crystal, functional, work of separation [J/m²], shortest distance across [Å], interface dipole [eV]
C2/m Al2O3(100) on P-4m2 Si3Ge(210) [diamond structure (310)], r²SCAN+rVV10, 0.543, 1.79, -1.10